| crystal | space group | functional | result |
|---|---|---|---|
| cubic Cl2 Cs1 Rb1 | Fm-3m | DFT-r2SCAN | conventional cell volume 530.1 Å³; number of formula units Z 4 |
| cubic Au1 Cs2 F6 K1 | Fm-3m | DFT (LDA) | conventional cell volume 729.2 Å³; number of formula units Z 4 |
| triclinic Mg7 S10 Y2 | P-1 | DFT-PBE | unit-cell volume 379.1 Å³; number of formula units Z 1 |
| orthorhombic Ag1 Au1 Ca1 Mg1 Zn1 | C2221 | DFT-r2SCAN | unit cell volume 422.9 Å³; number of formula units Z 4; volume per atom 21.15 Å³ |
| BiSb3Se2Te4 | R3m | PBE+D3(BJ) | unit cell volume (hexagonal axes) 905.4 Å³; number of atoms in the cell 30 |
| orthorhombic ordered Sn0.25Si0.75O2 | Pmmm | CHGNet 0.3.0 (machine-learned potential) | cell volume V 109.7 Å³; number of atoms in the cell 12 |
| monoclinic Hf2 Se5 Te3 | Pm | r²SCAN-L | unit cell volume 277.5 Å³; number of formula units Z 1 |
| tetragonal O1 Rb1 Se1 Te1 Zr2 | P4/mmm | r²SCAN+rVV10 | cell volume (Z = 2) 300.5 Å³; volume per atom 25.04 Å³ |
| CsRbNa2Cd2O4 | C2 | DFT-r2SCAN | cell volume V 371.5 Å³; number of atoms in the cell 20 |
| tetragonal CoGe2 (cobalt digermanide) | I4/mcm | WC | unit-cell volume 165.7 Å³; number of atoms in the cell 12; volume per atom 13.81 Å³ |
| rhombohedral Bi2 S2 Se1 | R-3m | PET-MAD-S 1.6+D3(BJ) (machine-learned potential) | unit cell volume (hexagonal axes) 404.2 Å³; number of formula units Z 3; volume per atom 26.95 Å³ |
| monoclinic ordered CGe0.5Si2.5 | Cm | PET-OMat-S (machine-learned potential) | volume of the unit cell 247.9 Å³; number of atoms in the cell 16; volume per atom 15.49 Å³ |
| monoclinic Ba1 O6 Pb1 Sn2 | Pm | DFT-PBEsol | unit cell volume 139.7 Å³; number of atoms in the cell 10 |
| tetragonal Ag2 Ba1 Br4 | I-42d | r²SCAN+rVV10 | unit cell volume 855.7 Å³; number of atoms in the cell 28; volume per atom 30.56 Å³ |
| RbKAu2C4 | P-4m2 | TPSS | volume of the conventional unit cell 221.4 Å³; number of formula units Z 1 |
| rhombohedral Cd1 Cs2 K2 P2 | R-3m | WC | unit-cell volume (hexagonal axes) 823.5 Å³; number of atoms in the cell 21; volume per atom 39.21 Å³ |
| SrGe2 | P6/mmm | r²SCAN+D3(BJ)-ATM | unit cell volume 75.65 Å³; number of atoms in the cell 3 |
| cubic CaTiF6 (calcium fluorotitanate) | Fm-3m | PET-OMat-S (machine-learned potential) | volume of the unit cell 577.4 Å³; number of formula units Z 4 |
| tetragonal Cd2 Ge2 Sr1 | I4/mmm | DFT-r2SCAN | cell volume (10 atoms) 239.7 Å³ |
| TaNbS2Cl2 | Pm | vdW-DF-cx | unit cell volume 120.6 Å³; number of formula units Z 1 |
| Sn5Si3 | P-43m | DFT-r2SCAN | unit cell volume 232.5 Å³; number of atoms in the cell 8; volume per atom 29.06 Å³ |
| trigonal Fe1 Np1 O6 Zn1 | P-31c | r²SCAN+U | unit-cell volume 206.8 Å³; number of atoms in the cell 18 |
| Cu2ZnSnSe3S | Cm | DFT-r2SCAN | cell volume V (16 atoms) 355.6 Å³ |
| orthorhombic Ag1 Pt1 Y1 | Cmcm | DFT-HSE06 | unit-cell volume 246.4 Å³; number of atoms in the cell 12 |
| SnO2 | P3221 | PET-OMat-S (machine-learned potential) | unit cell volume 162.1 Å³; number of atoms in the cell 9 |
| trigonal ordered In0.5Al0.5BN2 | P3m1 | DFT-PBE | unit cell volume (8 atoms) 75.36 Å³ |
| monoclinic K1 Na1 Sc1 Te4 Y1 | P2/m | DFT-PBEsol | unit-cell volume 252.2 Å³; number of atoms in the cell 8; volume per atom 31.53 Å³ |
| monoclinic Cl1 Cs1 O3 | P21/m | MACE-MPA-0 (machine-learned potential) | unit-cell volume 240.1 Å³; number of atoms in the cell 10 |
| LaGeBi2 | P4/mmm | MS-PBEl | unit cell volume 111.0 Å³; number of formula units Z 1; volume per atom 27.75 Å³ |
| wurtzite indium monoarsenide | P63mc | DFT-HSE06 | cell volume 113.9 Å³; number of atoms in the cell 4; volume per atom 28.48 Å³ |
| orthorhombic K1 P3 Si3 | Pnma | DFT-PBE | cell volume V 671.6 Å³; number of formula units Z 4 |
| trigonal Hf8 N7 | P-3m1 | DFT-r2SCAN | conventional cell volume (Z = 1) 185.9 Å³ |